DFT results

## Be2HgZnTeSe3 (Cm)
DFT (r2SCAN) results
volume of the unit cell: 732.1 Å³
number of formula units Z: 4
volume per atom: 22.88 Å³

## Pd₃C (R3̄c)
DFT-PBEsol results
volume of the conventional unit cell (hexagonal axes): 307.4 Å³
number of atoms in the cell: 24